First-principles data

Bi4HfTi4 (I4/m) was studied in DFT-r2SCAN, where its mean Bader charge (Hf) equals 0.65 e, its mean Bader charge (Ti) equals 1.03 e and its mean Bader charge (Bi) equals -1.19 e.
Within DFT-r2SCAN, CaCoMnP2 (I-4m2) is found to have a mean Bader charge (Ca) of 1.45 e, a mean Bader charge (Mn) of 0.71 e, a mean Bader charge (Co) of 0.12 e and a mean Bader charge (P) of -1.14 e.
CoMg30O32V (P4/mmm) was studied in r2SCAN+U, where its mean Bader charge (Mg) equals 1.74 e, its mean Bader charge (Co) equals 1.32 e, its mean Bader charge (V) equals 1.44 e and its mean Bader charge (O) equals -1.72 e.
Within DFT-r2SCAN, NbRu4Sn3 (I4/mmm) is found to have a mean Bader charge (Nb) of 1.32 e, a mean Bader charge (Ru) of -0.75 e and a mean Bader charge (Sn) of 0.56 e.